First-principles data

NbNiB$_{3}$ in Cmcm by r²SCAN => convex hull distance ΔE$_{hull}$ 41 meV atom⁻¹, cohesive energy E$_{c}$ 6.47 eV/atom, total density of states (TDOS) at E$_{F}$ 0.45 per eV per atom, γ$_{band}$ 5.25 mJ/(mol K²), theoretical density 6.93 g cm⁻³
Co$_{6}$CdHg$_{2}$Si$_{3}$ in Cmmm by PBEsol+DMFT => Sommerfeld coefficient 24.05 mJ/(mol K²)